Computed values

compound  space group  method  result
Hg₇Cu  Fmmm  r2SCAN+D3(BJ)-ATM  unit cell volume 716.8 Å³; number of formula units Z 4; volume per atom 22.40 Å³
Lu₄Ni₂C₄N  Pmm2  r2SCAN+rVV10  unit cell volume (11 atoms) 138.9 Å³